{"compound": "SrCaAg2O4", "space_group": "C2/c, monoclinic", "method": "PBEsol+D3(BJ)", "remark": "doubtful: it includes the strain energy of another functional's geometry", "relative energy vs. P-1 ordering [meV/atom]": 1.463}